Computed values

DFT-PBE predicts that SrCuOS [#47] has a unit-cell volume (Z = 1) of 73.91 Å³.